| formula | symmetry | functional | remark | mean distance from S to its 4 nearest neighbours [Å] |
|---|---|---|---|---|
| VCr3Se3S3 | P1 | r2SCAN meta-GGA | not the ground state | 2.423 |